Simulation summary

Task: estimate the r²SCAN result for wurtzite-stannite Cu2CdSiS4 (remark: signs depend on the cell's orientation).
Answer: ions' part of the Pockels coefficient (r33) -0.89 pm/V, ions' part of the Pockels coefficient (r51) 0.69 pm/V, ions' part of the Pockels coefficient (r23) 0.67 pm/V, ions' part of the Pockels coefficient (r42) 0.54 pm/V and ions' part of the Pockels coefficient (r13) 0.30 pm/V

Task: estimate the r²SCAN result for Y2Mo3O12 (P-421m) (remark: signs depend on the cell's orientation).
Answer: ions' part of the Pockels coefficient (r63) -1.99 pm/V and ions' part of the Pockels coefficient (r41) -1.97 pm/V

Task: estimate the r²SCAN and r²SCAN+rVV10 result for Ge3Te2Se (P3m1) (remark: signs depend on the cell's orientation).
Answer: ions' part of the Pockels coefficient (r51) 24.6 pm/V, ions' part of the Pockels coefficient (r22) -9.40 pm/V, ions' part of the Pockels coefficient (r13) 2.78 pm/V and ions' part of the Pockels coefficient (r33) 5.92 pm/V

Q: What does r²SCAN and r²SCAN+rVV10 give for ZnInAlTeSe3 (P1) (remark: signs depend on the cell's orientation)?
A: The ions' part of the Pockels coefficient (r63) is -1.12 pm/V, the ions' part of the Pockels coefficient (r41) is -0.16 pm/V, the ions' part of the Pockels coefficient (r52) is -0.21 pm/V, the ions' part of the Pockels coefficient (r23) is -0.46 pm/V, the ions' part of the Pockels coefficient (r11) is -0.40 pm/V and the ions' part of the Pockels coefficient (r53) is -0.23 pm/V.